DFT results

crystal, space group, case, theory, remark, result
La2RhPdB2N2, C2, -, DFT-PBEsol, doubtful: it relaxed to a cell whose proportions differ from the given one's by over 8%, density of states N(E) averaged over approximately E_F ± 0.4 eV 0.301 states/eV per atom; energy relative to the P-4m2 ordering -4.779 meV per atom
V3Mo3Si2, R32, 1 + 1 superlattice, hybrid DFT (HSE06), -, density of states N(E) averaged over approximately E_F ± 0.4 eV 0.320 states/eV per atom
Cr2Al3, P4_132, -, rev-vdW-DF2, -, density of states N(E) averaged over approximately E_F ± 0.4 eV 0.794 states/eV per atom
InB7P6As2, P3m1, -1.6% biaxial strain in the (0001) plane, SCAN, -, density of states N(E) averaged over approximately E_F ± 0.4 eV 0.099 states/eV per atom